Calculated properties

Q: What does RPBE give for Th7Rh3 (P6_3mc, #186)?
A: The conventional cell volume (Z = 2) is 561.0 Å³ and the volume per atom is 28.05 Å³.

Task: estimate the DFT-HSE06 result for Cu5In (C2/m, #12).
Answer: unit cell volume 162.9 Å³ and number of atoms in the cell 12

Q: What does BEEF-vdW give for D019 titanium trialuminide?
A: The unit cell volume is 126.3 Å³ and the number of formula units Z is 2.

Task: estimate the DFT-PBEsol result for Ba2NiAg3Si2 (P3m1, #156).
Answer: volume of the unit cell 184.4 Å³ and number of formula units Z 1

Q: What does DFT-PBEsol give for Rh4Pd3PtO8 (R-3m, #166)?
A: The unit cell volume (hexagonal axes) is 565.0 Å³ and the number of formula units Z is 3.

Task: estimate the GFN1-xTB (tight binding) result for In4As3P (P-43m, #215).
Answer: unit cell volume 221.4 Å³ and number of formula units Z 1

Task: estimate the DFT-HSE06 result for La8Ga15AsO36 (Cm, #8).
Answer: volume of the unit cell 1603 Å³ and number of formula units Z 2

Q: What does DFT-r2SCAN give for Ag2HgZrTe4 (I-42m, #121)?
A: The unit cell volume is 544.2 Å³ and the number of atoms in the cell is 16.

Q: What does DFT-PBEsol give for YTiCu2 (P4/mmm, #123)?
A: The unit cell volume (Z = 1) is 67.28 Å³ and the volume per atom is 16.82 Å³.

Q: What does DFT-r2SCAN give for KLiNb2O4 (P63/mmc)?
A: The conventional cell volume is 176.6 Å³, the number of formula units Z is 2 and the volume per atom is 11.04 Å³.

Task: estimate the optB88-vdW result for W3ZnCd2Al6 (Fmmm).
Answer: conventional cell volume (Z = 4) 775.9 Å³ and volume per atom 16.16 Å³

Task: estimate the r2SCAN+rVV10 result for Cs6Cu3Cl10 (Fmmm, #69).
Answer: unit cell volume (76 atoms) 2505 Å³

Task: estimate the SevenNet-0 (machine-learned potential) result for Ta3Au (P4/mmm, #123) (remark: doubtful: it relaxed to a cell whose proportions differ from the given one's by over 8%).
Answer: volume of the unit cell (4 atoms) 72.75 Å³

Task: estimate the MACE-MPA-0+D3(BJ) (machine-learned potential) result for TiSn2S3Se3 (R3, #146).
Answer: volume of the conventional unit cell (hexagonal axes) 600.9 Å³, number of formula units Z 3 and volume per atom 22.26 Å³

Q: What does DFT-HSE06 give for Li2LuYO4 (P-1, #2)?
A: The volume of the conventional unit cell (16 atoms) is 171.2 Å³.

Q: What does DFT-HSE06 give for Zn3Be2S5 (Cm, #8)?
A: The conventional cell volume (Z = 4) is 700.4 Å³.

Q: What does DFT-r2SCAN give for GeSeS (P2/m, #10)?
A: The cell volume V is 141.8 Å³ and the number of formula units Z is 2.

Task: estimate the DFT-r2SCAN result for Na3CuC4 (R3m).
Answer: conventional cell volume (hexagonal axes, Z = 3) 475.4 Å³ and volume per atom 19.81 Å³

Task: estimate the DFT-r2SCAN result for PbSn2ZnTe4 (Pmm2, #25).
Answer: unit cell volume 255.8 Å³, number of formula units Z 1 and volume per atom 31.98 Å³

Q: What does DFT-r2SCAN give for B82-Zr2Al (P63/mmc)?
A: The volume of the conventional unit cell is 123.4 Å³, the number of atoms in the cell is 6 and the volume per atom is 20.57 Å³.

Task: estimate the DFT-r2SCAN result for LiNi2Si4 (R-3m).
Answer: volume of the unit cell (hexagonal axes, Z = 3) 303.4 Å³ and volume per atom 14.45 Å³

Q: What does DFT-HSE06 give for CaTbRuH6 (F-43m)?
A: The unit cell volume (Z = 4) is 362.2 Å³.

Task: estimate the DFT-HSE06 result for KMg2Cd2As3 (R-3m).
Answer: cell volume (hexagonal axes) 622.0 Å³ and number of atoms in the cell 24

Task: estimate the DFT-r2SCAN result for rutile (titanium(IV) oxide).
Answer: unit cell volume (Z = 2) 62.41 Å³

Task: estimate the DFT-r2SCAN result for Hg3RbNa2BiAs (P3m1, #156).
Answer: cell volume 247.8 Å³, number of atoms in the cell 8 and volume per atom 30.97 Å³

Task: estimate the r2SCAN+D3(BJ) result for Sc5N4 (R-3m, #166).
Answer: unit-cell volume (hexagonal axes) 344.2 Å³ and number of formula units Z 3

Q: What does DFT-PBEsol give for Co2PdMn (P2_1/m, #11)?
A: The cell volume V is 92.12 Å³ and the number of formula units Z is 2.

Task: estimate the PBE+D3(BJ) result for VSnS4 (P-3m1, #164).
Answer: unit cell volume 117.7 Å³ and number of formula units Z 1

Task: estimate the DFT-PBE result for Cs2PdCl4 (caesium tetrachloropalladate(II)) (P4/mmm, #123).
Answer: conventional cell volume (Z = 1) 274.6 Å³

Task: estimate the PBEsol+D3(BJ) result for In2BP2Sb (P3m1, #156).
Answer: conventional cell volume (6 atoms) 132.7 Å³

Q: What does r2SCAN+rVV10 give for TiCo (Pnma, #62)?
A: The unit cell volume (Z = 4) is 102.8 Å³.

Task: estimate the DFT-r2SCAN result for ZnO2 (Pnnm).
Answer: unit cell volume 58.80 Å³, number of formula units Z 2 and volume per atom 9.800 Å³